Simulation summary

formula & symmetry & case & theory & remark & result \\
\hline
Al$_{4}$Au$_{2}$La$_{3}$ & #12 & - & r2SCAN & - & states at the Fermi level 0.74 per eV per atom \\
BiLi$_{3}$Sb$_{2}$Sr$_{2}$Yb & #38 & - & r2SCAN+rVV10 & - & energy above hull 27 meV/atom; cohesive energy 3.17 eV/atom; density 5.60 g/cm³; formation energy with spin-orbit coupling -1.027 eV/atom \\
CuSe$_{8}$Zr$_{4}$ & #216 & - & r2SCAN & - & field gradient Vzz (Cu) 0.00 ×10²¹ V/m²; field gradient Vzz (Zr) 2.11 ×10²¹ V/m²; field gradient's asymmetry (Zr) 0.00; quadrupole coupling size (Zr) 9.00 MHz; highest NQR line (Zr) 2.70 MHz \\
Br$_{2}$Se$_{2}$Zr & #12 & (001) in-plane biaxial strain of -1.2% & HSE06+D3 & without LO-TO splitting & highest zone-center phonon frequency 335 cm⁻¹ \\